Computed values

Within DFT-PBE, Au<sub>3</sub>Rb<sub>2</sub>Tl [Pmma] is found to have a volume of the conventional unit cell of 374.4 Å³ and a number of formula units Z of 2. Within r2SCAN+rVV10, CuPdSb<sub>2</sub> [P-3m1] is found to have a cell volume V (4 atoms) of 79.00 Å³ and a volume per atom of 19.75 Å³.